Calculated properties

CdMgSe2 [Pmc2_1]
functional: r2SCAN+rVV10
n(Cd 4d) per atom summed over filled states: 10
occupied Cd 4d band center relative to the valence band maximum: -7.50 eV
n(Se 4p) per atom summed over filled states: 5.3
occupied Se 4p band center relative to the valence band maximum: -1.67 eV

OOsPPa [P4/nmm]
functional: r²SCAN
n(Pa 6d) per atom summed over filled states: 2.0
occupied Pa 6d band center relative to the valence band maximum: -4.71 eV
n(Pa 5f) per atom summed over filled states: 1.7
occupied Pa 5f band center relative to the valence band maximum: -2.21 eV
n(Os 5d) per atom summed over filled states: 6.8
occupied Os 5d band center relative to the valence band maximum: -3.59 eV

AsSi5Y8 [I-4]
functional: r²SCAN
n(Y 4d) per atom summed over filled states: 2.0
yttrium 4d band centre (filled states only, Fermi level at zero): -2.49 eV
n(Si 3p) per atom summed over filled states: 3.2
silicon 3p band centre (filled states only, Fermi level at zero): -2.13 eV
n(As 4s) per atom summed over filled states: 1.5
arsenic 4s band centre (filled states only, Fermi level at zero): -11.34 eV

CsLiSnTe2 [C2/m]
functional: r2SCAN+rVV10
n(Cs 5p) per atom summed over filled states: 6.0
occupied Cs 5p band center relative to the valence band maximum: -8.85 eV
n(Sn 5s) per atom summed over filled states: 1.8
occupied Sn 5s band center relative to the valence band maximum: -5.99 eV
n(Sn 5p) per atom summed over filled states: 2.1
n(Te 5s) per atom summed over filled states: 1.8

I3Lu3Na2O12Te4 [P2/c]
functional: r²SCAN
n(Te 5p) per atom summed over filled states: 2.0
occupied Te 5p band center relative to the valence band maximum: -5.17 eV
n(I 5p) per atom summed over filled states: 5.5
occupied I 5p band center relative to the valence band maximum: -1.49 eV
n(O 2p) per atom summed over filled states: 5.0
occupied O 2p band center relative to the valence band maximum: -3.68 eV

F6InNb [R-3m]
functional: r²SCAN
n(In 5s) per atom summed over filled states: 1.9
occupied In 5s band center relative to the valence band maximum: -0.44 eV
n(In 5p) per atom summed over filled states: 0.3
occupied In 5p band center relative to the valence band maximum: -3.70 eV
n(Nb 4d) per atom summed over filled states: 2.2
occupied Nb 4d band center relative to the valence band maximum: -4.85 eV

C14H16N2S2 [P2_1/c]
functional: r2SCAN+rVV10
n(S 3p) per atom summed over filled states: 3.7
occupied S 3p band center relative to the valence band maximum: -3.10 eV

AlCo6La12 [Im-3]
functional: r²SCAN
n(Al 3p) per atom summed over filled states: 2.2
aluminum 3p band centre (filled states only, Fermi level at zero): -1.11 eV

C2H8NO5P [P2_1/c]
functional: r2SCAN+rVV10
n(O 2p) per atom summed over filled states: 4.9
occupied O 2p band center relative to the valence band maximum: -2.73 eV
n(N 2p) per atom summed over filled states: 4.2
occupied N 2p band center relative to the valence band maximum: -6.61 eV

HfRh6As4 [P-6m2]
functional: r²SCAN
n(Hf 5d) per atom summed over filled states: 2.8
hafnium 5d band centre (filled states only, Fermi level at zero): -3.26 eV
n(Rh 4d) per atom summed over filled states: 8.2
rhodium 4d band centre (filled states only, Fermi level at zero): -3.03 eV
n(As 4s) per atom summed over filled states: 1.5
arsenic 4s band centre (filled states only, Fermi level at zero): -12.66 eV

Ge2Pt7Sn [I4/mmm]
functional: r²SCAN
n(Pt 5d) per atom summed over filled states: 9.0
platinum 5d band centre (filled states only, Fermi level at zero): -3.58 eV
n(Sn 5s) per atom summed over filled states: 1.4
tin 5s band centre (filled states only, Fermi level at zero): -8.55 eV
n(Sn 5p) per atom summed over filled states: 2.5
tin 5p band centre (filled states only, Fermi level at zero): -5.19 eV

MgPt6Al8 [R-3]
functional: r²SCAN
n(Pt 5d) per atom summed over filled states: 9.1
platinum 5d band centre (filled states only, Fermi level at zero): -4.20 eV
n(Al 3p) per atom summed over filled states: 2.2
aluminum 3p band centre (filled states only, Fermi level at zero): -4.06 eV

La2Ni3Zn5 [P-4m2]
functional: r²SCAN
n(Zn 3d) per atom summed over filled states: 10
zinc 3d band centre (filled states only, Fermi level at zero): -7.40 eV

LiPo2Ra [P4/nmm]
functional: r2SCAN+rVV10
n(Po 6p) per atom summed over filled states: 5.0
polonium 6p band centre (filled states only, Fermi level at zero): -3.08 eV

Nb5Sb4 [I4/m]
functional: r²SCAN
n(Nb 4d) per atom summed over filled states: 4.4
niobium 4d band centre (filled states only, Fermi level at zero): -2.10 eV
n(Sb 5s) per atom summed over filled states: 1.5
antimony 5s band centre (filled states only, Fermi level at zero): -9.68 eV
n(Sb 5p) per atom summed over filled states: 3.3
antimony 5p band centre (filled states only, Fermi level at zero): -3.27 eV

Cu5Mg16Y5 [Cmcm]
functional: r²SCAN
n(Y 4d) per atom summed over filled states: 2.5
yttrium 4d band centre (filled states only, Fermi level at zero): -1.60 eV
n(Cu 3d) per atom summed over filled states: 9.8
copper 3d band centre (filled states only, Fermi level at zero): -3.23 eV

CrMn2 [P63/mmc]
functional: r²SCAN
n(Cr 3d) per atom summed over filled states: 5.0
chromium 3d band centre (filled states only, Fermi level at zero): -2.10 eV
n(Mn 3d) per atom summed over filled states: 5.7
manganese 3d band centre (filled states only, Fermi level at zero): -3.26 eV

Hf3Sc6Zr [P2_1/m]
functional: r²SCAN
n(Sc 3d) per atom summed over filled states: 1.8
scandium 3d band centre (filled states only, Fermi level at zero): -0.97 eV
n(Hf 5d) per atom summed over filled states: 3.2
hafnium 5d band centre (filled states only, Fermi level at zero): -1.19 eV
n(Zr 4d) per atom summed over filled states: 3.2
zirconium 4d band centre (filled states only, Fermi level at zero): -1.06 eV

Ba2CuIr3O12 [P-1]
functional: r2SCAN+U
n(Ba 5p) per atom summed over filled states: 5.9
barium 5p band centre (filled states only, Fermi level at zero): -11.54 eV
n(Cu 3d) per atom summed over filled states: 9.2
copper 3d band centre (filled states only, Fermi level at zero): -3.72 eV
n(Ir 5d) per atom summed over filled states: 6.2
iridium 5d band centre (filled states only, Fermi level at zero): -4.79 eV

AuHf2P [R-3m]
functional: r²SCAN
n(Hf 5d) per atom summed over filled states: 3.1
hafnium 5d band centre (filled states only, Fermi level at zero): -3.07 eV
n(Au 5d) per atom summed over filled states: 9.5
gold 5d band centre (filled states only, Fermi level at zero): -5.17 eV
n(P 3p) per atom summed over filled states: 3.7
phosphorus 3p band centre (filled states only, Fermi level at zero): -4.49 eV

AgSe6Sn3 [R3]
functional: r2SCAN+rVV10
n(Ag 4d) per atom summed over filled states: 9.8
silver 4d band centre (filled states only, Fermi level at zero): -3.77 eV
n(Sn 5s) per atom summed over filled states: 1.4
tin 5s band centre (filled states only, Fermi level at zero): -7.70 eV
n(Sn 5p) per atom summed over filled states: 2.0
n(Se 4p) per atom summed over filled states: 4.5

BNiO5Sb [C2/c]
functional: r2SCAN+U
n(Ni 3d) per atom summed over filled states: 8.2
occupied Ni 3d band center relative to the valence band maximum: -2.79 eV
n(Sb 5s) per atom summed over filled states: 0.7
occupied Sb 5s band center relative to the valence band maximum: -8.92 eV
n(Sb 5p) per atom summed over filled states: 1.1
occupied Sb 5p band center relative to the valence band maximum: -5.62 eV

Al2Cu4FeZn [P4/mmm]
functional: r²SCAN
n(Al 3p) per atom summed over filled states: 3.0
aluminum 3p band centre (filled states only, Fermi level at zero): -3.97 eV

V3Mo3B4 [Amm2]
functional: r²SCAN
n(V 3d) per atom summed over filled states: 3.8
vanadium 3d band centre (filled states only, Fermi level at zero): -2.48 eV
n(Mo 4d) per atom summed over filled states: 5.2
molybdenum 4d band centre (filled states only, Fermi level at zero): -3.63 eV
n(B 2p) per atom summed over filled states: 2.6
boron 2p band centre (filled states only, Fermi level at zero): -4.45 eV